When Al3CuP2Se2 in P-4m2 is calculated with r²SCAN+rVV10, the ΔH_f is -0.73 eV per atom.

We ran r²SCAN on ScNi3Cu2 in P6/mmm and found that its ΔH_f is -0.19 eV per atom.